MgB (R-3m) by r²SCAN → permittivity at 633 nm (ε1) -12, permittivity at 633 nm (ε2) 7.4
Fe<sub>7</sub>SnN<sub>2</sub> (P4/mmm) by r²SCAN → permittivity at 633 nm (ε1) 2.3, permittivity at 633 nm (ε2) 23
Sc<sub>5</sub>Se<sub>2</sub> (C2/c) by r²SCAN → permittivity at 633 nm (ε1) -0.47, permittivity at 633 nm (ε2) 12
ScPd<sub>5</sub>B (P4/mmm) by r²SCAN → permittivity at 633 nm (ε1) 9.9, permittivity at 633 nm (ε2) 19
Cu4ZnS4 (I-42m) by r²SCAN → permittivity at 633 nm (ε1) 1.5, permittivity at 633 nm (ε2) 0.31
SrCaPd<sub>2</sub> (P4/mmm) by r²SCAN → permittivity at 633 nm (ε1) -11, permittivity at 633 nm (ε2) 12
L21 Co<sub>2</sub>MnGe by r²SCAN → permittivity at 633 nm (ε1) 13
HfNiRhGa (F-43m) by r²SCAN → permittivity at 633 nm (ε1) 4.7, permittivity at 633 nm (ε2) 12
IrPd<sub>2</sub>Al<sub>4</sub> (Cmmm) by r²SCAN → permittivity at 633 nm (ε1) -1.8, permittivity at 633 nm (ε2) 14
Pt4AgBi (F-43m) by r²SCAN → permittivity at 633 nm (ε1) -8.1, permittivity at 633 nm (ε2) 28
Fe<sub>3</sub>CuAl<sub>4</sub> (P4/mmm) by r²SCAN → permittivity at 633 nm (ε2) 18
MnPtZnGa (I-4m2) by r²SCAN → permittivity at 633 nm (ε1) 11, permittivity at 633 nm (ε2) 24
NbV5Ir2 (P-4m2) by r²SCAN → permittivity at 633 nm (ε1) -4.9, permittivity at 633 nm (ε2) 41
Nb<sub>2</sub>RuGa<sub>3</sub> (P6<sub>3</sub>/mmc) by r²SCAN → permittivity at 633 nm (ε1) 2.6, permittivity at 633 nm (ε2) 22
Ag<sub>3</sub>FeO<sub>4</sub> (I-42m) by r2SCAN+U → permittivity at 633 nm (ε1) 1.1, permittivity at 633 nm (ε2) 0.86
Zr<sub>3</sub>SiC<sub>2</sub> (P6<sub>3</sub>/mmc) by r²SCAN → permittivity at 633 nm (ε1) 1.5, permittivity at 633 nm (ε2) 20